Simulation summary

| Crystal | Space group | Case | Theory | Remark | Result |
|---|---|---|---|---|---|
| Mg$_2$AlSn | I4/mmm, tetragonal | - | DFT-LDA | - | lowest Γ-point phonon frequency excluding acoustic modes (imaginary reported as negative) 136.4 1/cm |
| Cu$_2$HgZrSe$_2$Te$_2$ | Fmm2, orthorhombic | biaxially strained by -1% in the (100) plane | PET-OMat-S (machine-learned potential) | - | lowest Γ-point phonon frequency excluding acoustic modes (imaginary reported as negative) 29.66 1/cm |
| Nb2MoZn | P4/mmm | -1.5% uniaxial strain along [110] | BEEF-vdW | - | lowest Γ-point phonon frequency excluding acoustic modes (imaginary reported as negative) 131.4 1/cm |
| Ga$_3$AlAs$_2$Sb$_2$ | Pmm2, orthorhombic | biaxially strained by +1.6% in the (100) plane | MACE-MPA-0+D3(BJ) (machine-learned potential) | - | lowest Γ-point phonon frequency excluding acoustic modes (imaginary reported as negative) 53.02 1/cm |
| hafnium disulfide (HfS$_2$) | R-3m, rhombohedral | at a pressure of 1.5 GPa | r2SCAN+D3(BJ) | - | lowest Γ-point phonon frequency excluding acoustic modes (imaginary reported as negative) 162.4 1/cm |
| Cu2InGaTe4 | I-4 | +0.75% biaxial strain in the (110) plane | MACE-MPA-0 (machine-learned potential) | - | lowest Γ-point phonon frequency excluding acoustic modes (imaginary reported as negative) 55.18 1/cm |
| In$_5$NP$_3$As | Imm2, orthorhombic | under uniaxial strain of -3% in the [100] direction | DFT (r2SCAN) | - | lowest Γ-point phonon frequency excluding acoustic modes (imaginary reported as negative) 45.48 1/cm |
| Ta2CoAl3 | R-3m | -0.5% uniaxial strain along [11-20] | DFT (PBEsol) | - | lowest Γ-point phonon frequency excluding acoustic modes (imaginary reported as negative) 105.2 1/cm |
| HfNb2Mo3N6 | P312 | - | DFT (PBEsol) | - | lowest Γ-point phonon frequency excluding acoustic modes (imaginary reported as negative) 151.9 1/cm; basal-plane resistivity due to electron-phonon scattering at 300 K 27.52 uOhm cm; phonon contribution to the c-axis resistivity at 300 K 45.81 uOhm cm; λ$_{ep}$ 0.806; electronic mean free path at T = 300 K 3.442 nm |
| YRhGe$_3$ | I4mm, tetragonal | - | hybrid DFT (HSE06) | - | lowest Γ-point phonon frequency excluding acoustic modes (imaginary reported as negative) 93.34 1/cm |
| In4Bi | P-3m1 | - | DFT (PBEsol) | - | lowest Γ-point phonon frequency excluding acoustic modes (imaginary reported as negative) 19.59 1/cm |
| Zr$_8$Co$_2$FeNi | P422, tetragonal | - | DFT (PBEsol) | - | lowest Γ-point phonon frequency excluding acoustic modes (imaginary reported as negative) 69.28 1/cm |
| Al$_4$P$_3$As | P-4m2, tetragonal | - | GFN1-xTB (tight binding) | - | lowest Γ-point phonon frequency excluding acoustic modes (imaginary reported as negative) 75.58 1/cm |
| LaPd$_5$P | P4/mmm, tetragonal | - | DFT (PBEsol) | - | lowest Γ-point phonon frequency excluding acoustic modes (imaginary reported as negative) 76.57 1/cm; basal-plane resistivity due to electron-phonon scattering at 300 K 34.33 uOhm cm; phonon contribution to the c-axis resistivity at 300 K 30.43 uOhm cm; λ$_{ep}$ 0.343; electronic mean free path at T = 300 K 8.021 nm |
| Na$_2$Rh | Fm-3m, cubic | at a pressure of 4 GPa | DFT (r2SCAN) | - | lowest Γ-point phonon frequency excluding acoustic modes (imaginary reported as negative) 183.8 1/cm |
| Cd4ZnS4Se | R3m | +3.6% biaxial strain in the (0001) plane | DFT (PBEsol) | - | lowest Γ-point phonon frequency excluding acoustic modes (imaginary reported as negative) 30.09 1/cm |
| MgCuTeF | P4/nmm | - | PET-MAD-S 1.6 (machine-learned potential) | - | lowest Γ-point phonon frequency excluding acoustic modes (imaginary reported as negative) 42.41 1/cm |
| Al$_7$P$_2$AsSb$_4$ | R3m, rhombohedral | - | DFT (PBEsol) | - | lowest Γ-point phonon frequency excluding acoustic modes (imaginary reported as negative) 32.64 1/cm; κ$_l$,avg (300 K) 21.88 W m-1 K-1; lattice contribution to the thermal conductivity normal to the c axis at 300 K 24.03 W m-1 K-1; orientation-averaged phonon thermal conductivity at 300 K for isotopically pure material 22.14 W m-1 K-1 |
| tin(II) iodide (SnI$_2$) | C2/m, monoclinic | - | rVV10 | - | lowest Γ-point phonon frequency excluding acoustic modes (imaginary reported as negative) 19.86 1/cm |
| Li$_2$H$_6$PtO$_6$ | P-3, trigonal | biaxially strained by -0.75% in the (0001) plane | HSE06+D3 | - | lowest Γ-point phonon frequency excluding acoustic modes (imaginary reported as negative) 161.0 1/cm |
| LiLa2NbO6 | P21/c | - | DFT (r2SCAN) | - | lowest Γ-point phonon frequency excluding acoustic modes (imaginary reported as negative) 69.44 1/cm |
| Cu$_2$CrO$_2$ | P-3m1, trigonal | - | MACE-MPA-0 (machine-learned potential) | not the ground state | lowest Γ-point phonon frequency excluding acoustic modes (imaginary reported as negative) 49.33 1/cm |
| lead tetrachloride (PbCl$_4$) | I-42m, tetragonal | - | r2SCAN+D3(BJ) | - | lowest Γ-point phonon frequency excluding acoustic modes (imaginary reported as negative) 60.25 1/cm |
| Zn$_3$S$_2$Se | P3m1, trigonal | biaxially strained by +3% in the (0001) plane | DFT (PBEsol) | - | lowest Γ-point phonon frequency excluding acoustic modes (imaginary reported as negative) 58.56 1/cm; κ$_l$,avg (300 K) 13.94 W m-1 K-1; lattice contribution to the thermal conductivity normal to the c axis at 300 K 14.71 W m-1 K-1; lattice thermal conductivity κ$_L$ along c at 300 K 12.41 W m-1 K-1; orientation-averaged phonon thermal conductivity at 300 K for isotopically pure material 14.52 W m-1 K-1 |